First-principles data

NbW<sub>2</sub>Sb [P4<sub>2</sub>/mmc] / PBEsol / elastic constant C33: 381.6 GPa / elastic constant C44: 93.15 GPa / Poisson's ratio (Hill average): 0.302 / longitudinal speed of sound in a polycrystal: 5.155 km/s / transverse speed of sound in a polycrystal: 2.746 km/s / elastic Debye temperature: 356.2 K
BeCdSe2 [I-42d] / HSE06 / elastic constant C33: 80.56 GPa / elastic constant C44: 40.36 GPa / Poisson's ratio (Hill average): 0.292 / longitudinal speed of sound in a polycrystal: 4.476 km/s / transverse speed of sound in a polycrystal: 2.427 km/s / elastic Debye temperature: 287.3 K
Pt4Cd3Al [I4/mmm], on the lattice of Pt4Zn3Al / HSE06 / elastic constant C33: 412.9 GPa / elastic constant C44: 138.9 GPa / Poisson's ratio (Hill average): 0.354 / longitudinal speed of sound in a polycrystal: 5.262 km/s / transverse speed of sound in a polycrystal: 2.500 km/s / elastic Debye temperature: 345.3 K
w-aluminum nitride / RPBE / elastic constant C33: 342 GPa / elastic constant C44: 110 GPa / elastic constant C66: 121 GPa [observed: C33 395 GPa (wurtzite), C44 125 GPa (wurtzite, 298 K), C66 131 GPa (single crystal, ultrasonic pulse-echo)]
rocksalt europium selenide [Fm-3m] / vdW-DF2 / elastic constant C33: 99.2 GPa / elastic constant C44: 21.4 GPa / elastic constant C66: 21.4 GPa [observed: C44 22.8 GPa (cubic, 77 K)]
Nb3W2 [R-3m] / PBEsol / elastic constant C33: 282.1 GPa / elastic constant C44: 87.83 GPa / Poisson's ratio (Hill average): 0.367 / longitudinal speed of sound in a polycrystal: 5.008 km/s / transverse speed of sound in a polycrystal: 2.293 km/s / elastic Debye temperature: 301.2 K
Nb<sub>2</sub>KRbO<sub>6</sub> [R3m] / PBEsol / elastic constant C33: 223.2 GPa / elastic constant C44: 30.66 GPa / Poisson's ratio (Hill average): 0.350 / longitudinal speed of sound in a polycrystal: 5.738 km/s / transverse speed of sound in a polycrystal: 2.754 km/s / elastic Debye temperature: 390.8 K
Zn<sub>2</sub>Ir<sub>2</sub>VTiMg<sub>2</sub> [P-4m2] / r²SCAN / elastic constant C33: 194.0 GPa / elastic constant C44: 73.83 GPa / Poisson's ratio (Hill average): 0.355 / longitudinal speed of sound in a polycrystal: 4.866 km/s / transverse speed of sound in a polycrystal: 2.309 km/s / elastic Debye temperature: 315.9 K
D024 Ni<sub>3</sub>Ti / LAK / elastic constant C33: 389 GPa / elastic constant C44: 80.8 GPa / elastic constant C66: 100 GPa
α-arsenic telluride [C2/m] / rVV10 / elastic constant C33: 42.7 GPa / elastic constant C44: 33.1 GPa / elastic constant C66: 10.8 GPa
RuV<sub>2</sub> [P4/mmm] / PBEsol / elastic constant C33: 421.7 GPa / elastic constant C44: 76.87 GPa / Poisson's ratio (Hill average): 0.335 / longitudinal speed of sound in a polycrystal: 6.619 km/s / transverse speed of sound in a polycrystal: 3.294 km/s / elastic Debye temperature: 468.3 K
vanadium aluminum carbide MAX phase / revPBE+D3 / elastic constant C33: 369 GPa / elastic constant C44: 178 GPa / elastic constant C66: 142 GPa
Pt2AuCu5 [I4/mmm] / PBEsol / elastic constant C33: 220.3 GPa / elastic constant C44: 92.05 GPa / Poisson's ratio (Hill average): 0.358 / longitudinal speed of sound in a polycrystal: 4.425 km/s / transverse speed of sound in a polycrystal: 2.083 km/s / elastic Debye temperature: 296.2 K
Nb<sub>5</sub>HfN<sub>6</sub> [P-6m2] / PBEsol / elastic constant C33: 658.4 GPa / elastic constant C44: 190.0 GPa / Poisson's ratio (Hill average): 0.244 / longitudinal speed of sound in a polycrystal: 7.947 km/s / transverse speed of sound in a polycrystal: 4.623 km/s / elastic Debye temperature: 695.5 K
α-alumina [R-3c] / r²SCAN+D4 / elastic constant C33: 510 GPa / elastic constant C44: 154 GPa / elastic constant C66: 171 GPa [observed: C33 501 GPa (corundum, 298 K), C44 146.8 GPa (corundum, 298 K), C66 168 GPa (corundum, single crystal, adiabatic)]
Ni<sub>3</sub>PtBa<sub>2</sub> [R-3m] / r²SCAN / elastic constant C33: 125.6 GPa / elastic constant C44: 24.79 GPa / Poisson's ratio (Hill average): 0.365 / longitudinal speed of sound in a polycrystal: 3.549 km/s / transverse speed of sound in a polycrystal: 1.636 km/s / elastic Debye temperature: 206.6 K